{"formula": "BiRuSe", "sg": "P21/c", "xc": "DFT-r2SCAN", "unit cell volume [Å³]": 254.5, "number of atoms in the cell": 12}
{"formula": "B6Co12Y", "sg": "R-3m", "xc": "DFT-r2SCAN", "unit cell volume (hexagonal axes, 57 atoms) [Å³]": 556.3}
{"formula": "C10H8N6", "sg": "P21/c", "xc": "r2SCAN+D3(BJ)", "unit cell volume (48 atoms) [Å³]": 463.3}
{"formula": "AlN4Sc3", "sg": "Amm2", "xc": "DFT-r2SCAN", "unit cell volume [Å³]": 221.3, "number of atoms in the cell": 16, "volume per atom [Å³]": 13.83}
{"formula": "B2 AuY", "sg": "Pm-3m", "xc": "DFT-PBEsol", "unit cell volume [Å³]": 44.75, "number of formula units Z": 1}
{"formula": "C15H16ClNO2S", "sg": "P-1", "xc": "r2SCAN+rVV10", "unit cell volume (Z = 2) [Å³]": 671.0}
{"formula": "AsBaPd", "sg": "P-6m2", "xc": "DFT (LDA)", "unit cell volume [Å³]": 74.08, "number of formula units Z": 1, "volume per atom [Å³]": 24.69}
{"formula": "CEuRe2Si", "sg": "Cmcm", "xc": "PBE+U", "unit cell volume [Å³]": 326.4, "number of atoms in the cell": 20, "volume per atom [Å³]": 16.32}
{"formula": "Ac2N4W", "sg": "C2/m", "xc": "DFT-r2SCAN", "unit cell volume (28 atoms) [Å³]": 486.1}
{"formula": "AgCo2Ni", "sg": "P21/m", "xc": "DFT-HSE06", "remark": "doubtful: the cell isn't fully relaxed", "unit cell volume [Å³]": 110.6, "number of atoms in the cell": 8}
{"formula": "1T-niobium(IV) selenide", "sg": "P-3m1", "xc": "PBE+D3(BJ)", "unit cell volume [Å³]": 62.10, "number of atoms in the cell": 3}
{"formula": "Na4V2(PO4)3", "sg": "Cc", "xc": "r2SCAN+U", "unit cell volume [Å³]": 983.6, "number of atoms in the cell": 84}
{"formula": "cubic hafnium(IV) oxide", "xc": "DFT-PBEsol", "unit cell volume [Å³]": 128.3, "number of formula units Z": 4}
{"formula": "BaO6Pb2Ti", "sg": "F-43m", "xc": "DFT-r2SCAN", "unit cell volume [Å³]": 556.1, "number of atoms in the cell": 40}
{"formula": "C6Mn23", "sg": "Fm-3m", "xc": "DFT-r2SCAN", "remark": "doubtful", "unit cell volume [Å³]": 1162, "number of formula units Z": 4}
{"formula": "AsCr2GaO8", "sg": "Imm2", "xc": "DFT-r2SCAN", "unit cell volume [Å³]": 227.0, "number of atoms in the cell": 24}
{"formula": "MnTe2Zn", "sg": "P-3m1", "xc": "DFT-PBE", "remark": "not the ground state", "unit cell volume (4 atoms) [Å³]": 97.36}
{"formula": "Co2NTa4", "sg": "Fd-3m", "xc": "DFT-r2SCAN", "unit cell volume [Å³]": 1541, "number of formula units Z": 16}
{"formula": "GeNiZr", "sg": "P-62m", "xc": "MACE-MPA-0 (machine-learned potential)", "unit cell volume (9 atoms) [Å³]": 142.8}
{"formula": "WSiC2", "sg": "Pmn21", "xc": "DFT-r2SCAN", "unit cell volume (8 atoms) [Å³]": 92.52}
{"formula": "TaVSn2", "sg": "I4mm", "xc": "PET-OMat-S (machine-learned potential)", "unit cell volume [Å³]": 170.3, "number of atoms in the cell": 8}
{"formula": "CIn2Mg6", "sg": "P4/mmm", "xc": "DFT-PBEsol", "unit cell volume [Å³]": 177.3, "number of formula units Z": 1}
{"formula": "OSb2Te2", "sg": "C2/m", "xc": "r2SCAN+rVV10", "unit cell volume (Z = 4) [Å³]": 554.2, "volume per atom [Å³]": 27.71}
{"formula": "Sr5Se4Te", "sg": "I4/m", "xc": "DFT-HSE06", "unit cell volume [Å³]": 643.5, "number of formula units Z": 2}